Computed values

CaTi(BO3)2 [R-3], electrons by r2SCAN with spin–orbit coupling (remark: The electrons are so heavy that they may hop rather than move in bands, which the calculation assumes) → maximum S²σ/τ at 300 K 17 ×10¹⁰ W/(m K² s), maximum S²σ/τ at 600 K 14 ×10¹⁰ W/(m K² s), maximum S²σ/τ at 900 K 12 ×10¹⁰ W/(m K² s)
Bi4La2O9 [C2, monoclinic], electrons as charge carriers by HSE06 with spin–orbit coupling → maximum S²σ/τ at 300 K 11 ×10¹⁰ W/(m K² s), maximum S²σ/τ at 600 K 23 ×10¹⁰ W/(m K² s), maximum S²σ/τ at 900 K 33 ×10¹⁰ W/(m K² s)
O8Ti3Zn2 [C2/m, monoclinic], electrons as charge carriers by HSE06 with spin–orbit coupling → maximum S²σ/τ at 300 K 6.1 ×10¹⁰ W/(m K² s), maximum S²σ/τ at 600 K 17 ×10¹⁰ W/(m K² s), maximum S²σ/τ at 900 K 30 ×10¹⁰ W/(m K² s)
Cs3F7Si [P4/mbm, tetragonal], electrons as charge carriers by HSE06 with spin–orbit coupling → maximum S²σ/τ at 300 K 2.8 ×10¹⁰ W/(m K² s), maximum S²σ/τ at 600 K 7.6 ×10¹⁰ W/(m K² s), maximum S²σ/τ at 900 K 14 ×10¹⁰ W/(m K² s)
CuGeNO [Pmc21, orthorhombic], electrons as charge carriers by HSE06 with spin–orbit coupling → maximum power factor divided by relaxation time at 300 K with a Seebeck coefficient magnitude of at least 100 μV/K 3.0 ×10¹⁰ W/(m K² s), maximum power factor divided by relaxation time at 600 K with a Seebeck coefficient magnitude of at least 100 μV/K 10 ×10¹⁰ W/(m K² s), maximum power factor divided by relaxation time at 900 K with a Seebeck coefficient magnitude of at least 100 μV/K 37 ×10¹⁰ W/(m K² s)
defect chalcopyrite HgGa2Te4 [I-4], holes by HSE06 with spin–orbit coupling → maximum S²σ/τ at 300 K 5.3 ×10¹⁰ W/(m K² s), maximum S²σ/τ at 600 K 19 ×10¹⁰ W/(m K² s), maximum S²σ/τ at 900 K 35 ×10¹⁰ W/(m K² s)
Ba3YB9O18 [P63/m], holes by r2SCAN with spin–orbit coupling (remark: The holes are so heavy that they may hop rather than move in bands, which the calculation assumes) → maximum S²σ/τ at 300 K 7.1 ×10¹⁰ W/(m K² s), maximum S²σ/τ at 600 K 8.3 ×10¹⁰ W/(m K² s), maximum S²σ/τ at 900 K 8.7 ×10¹⁰ W/(m K² s)
Al2CaGe2 [P-3m1, trigonal], valence-band holes by r2SCAN with spin–orbit coupling (remark: The undoped crystal's own electrons and holes change the coefficient by 10 μV/K or more up to 10²⁰ per cm³ at 300 K, up to 10²⁰ at 600 K and up to 10²⁰ at 900 K, and the second set's often at heavier doping and lower temperature too. Those values, of which some even have their sign reversed, hang on the overlap, and on giving electrons and holes the same relaxation time. r2SCAN can close a real gap. HSE06 gives these bands no gap) → maximum S²σ/τ at 300 K 5.0 ×10¹⁰ W/(m K² s), maximum S²σ/τ at 600 K 15 ×10¹⁰ W/(m K² s), maximum S²σ/τ at 900 K 27 ×10¹⁰ W/(m K² s)
BiInNi2Zr2 [I-42d, tetragonal], electrons as charge carriers by HSE06 with spin–orbit coupling → maximum S²σ/τ at 300 K 13 ×10¹⁰ W/(m K² s), maximum S²σ/τ at 600 K 32 ×10¹⁰ W/(m K² s), maximum S²σ/τ at 900 K 53 ×10¹⁰ W/(m K² s)
HfSi2O6 [C2/c], electrons by HSE06 with spin–orbit coupling (remark: The electrons are so heavy that they may hop rather than move in bands, which the calculation assumes) → maximum S²σ/τ at 300 K 12 ×10¹⁰ W/(m K² s), maximum S²σ/τ at 600 K 14 ×10¹⁰ W/(m K² s), maximum S²σ/τ at 900 K 13 ×10¹⁰ W/(m K² s)
La2MgO6Sn [R-3, rhombohedral], electrons as charge carriers by r2SCAN with spin–orbit coupling → maximum S²σ/τ at 300 K 7.2 ×10¹⁰ W/(m K² s), maximum S²σ/τ at 600 K 13 ×10¹⁰ W/(m K² s), maximum S²σ/τ at 900 K 11 ×10¹⁰ W/(m K² s)
AsSe2 [C2/m, monoclinic], electrons as charge carriers by r2SCAN with spin–orbit coupling (remark: The undoped crystal's own electrons and holes change the coefficient by 10 μV/K or more up to 10¹⁹ per cm³ at 900 K, and the second set's often at heavier doping and lower temperature too. Those values hang on the gap, and on giving electrons and holes the same relaxation time. r2SCAN usually makes a gap too narrow. HSE06 gives these bands a gap of 1.08 eV) → maximum power factor divided by relaxation time at 300 K with a Seebeck coefficient magnitude of at least 100 μV/K 5.4 ×10¹⁰ W/(m K² s), maximum power factor divided by relaxation time at 600 K with a Seebeck coefficient magnitude of at least 100 μV/K 17 ×10¹⁰ W/(m K² s)
Ba2S4SnSr [Imma, orthorhombic], electrons as charge carriers by HSE06 with spin–orbit coupling → maximum S²σ/τ at 300 K 9.7 ×10¹⁰ W/(m K² s), maximum S²σ/τ at 600 K 29 ×10¹⁰ W/(m K² s), maximum S²σ/τ at 900 K 51 ×10¹⁰ W/(m K² s)
stannous iodide [C2/m, monoclinic], electrons as charge carriers by r2SCAN with spin–orbit coupling → maximum power factor divided by relaxation time at 300 K with a Seebeck coefficient magnitude of at least 100 μV/K 4.4 ×10¹⁰ W/(m K² s)
GaO3Sc [C2/c, monoclinic], valence-band holes by r2SCAN with spin–orbit coupling → maximum S²σ/τ at 300 K 11 ×10¹⁰ W/(m K² s), maximum S²σ/τ at 600 K 20 ×10¹⁰ W/(m K² s), maximum S²σ/τ at 900 K 22 ×10¹⁰ W/(m K² s)
Se2Te [P-3m1, trigonal], electrons as charge carriers by HSE06 with spin–orbit coupling → maximum power factor divided by relaxation time at 300 K with a Seebeck coefficient magnitude of at least 100 μV/K 1.1 ×10¹⁰ W/(m K² s), maximum power factor divided by relaxation time at 600 K with a Seebeck coefficient magnitude of at least 100 μV/K 4.1 ×10¹⁰ W/(m K² s)